First-principles data

[r²SCAN] MnLa2N4 (space group Pnma): Vzz(Mn) = 2.46 ×10²¹ V/m², EFG asymmetry (Mn) = 0.17, Mn NQCC (absolute value) = 19.6 MHz, highest NQR transition frequency for Mn = 5.86 MHz
[rVV10] Y3C2 (space group R-3m): lowest optical phonon frequency at Γ (imaginary shown as negative) = 50.35 cm⁻¹
[HSE06] HgCu2SiTe4 (space group Pmn2_1): calculated Eg = 0.97 eV
[PET-MAD-S 1.6 (machine-learned potential)] Au3Lu2Ca (space group P4/mmm): compression modulus = 71 GPa